DFT results

Li6HgBi (P-6m2) by r2SCAN+rVV10 → unit-cell volume (8 atoms) 162.3 Å³
N4 Nb1 Zr3 (Pmm2) by r2SCAN+D3(BJ)-ATM → cell volume 92.80 Å³, number of formula units Z 1
Cr1 Pt2 V1 (P4/mmm) by DFT (PBEsol) (remark: doubtful: the run may have ended in a false, metastable or unconverged electronic or spin state) → cell volume 161.1 Å³, number of atoms in the cell 12, volume per atom 13.42 Å³
Ag5Au2In5(SO4)12 (P-1) by HSE06 hybrid DFT → volume of the conventional unit cell (72 atoms) 1109 Å³, volume per atom 15.40 Å³
Cd3 Cu9 S1 Sb3 Se12 Sn1 (R3) by HSE06 hybrid DFT → volume of the conventional unit cell (hexagonal axes, Z = 3) 2044 Å³, volume per atom 23.50 Å³
Ga2 Ti1 Zn1 (P4/mmm) by DFT (PBEsol) → unit cell volume 58.42 Å³, number of formula units Z 1
CoSn (P63/mmc) by DFT (PBEsol) → volume of the unit cell 65.79 Å³, number of atoms in the cell 4
Br1 Cu2 P1 (P-6m2) by rev-vdW-DF2 → unit cell volume (12 atoms) 248.8 Å³, volume per atom 20.73 Å³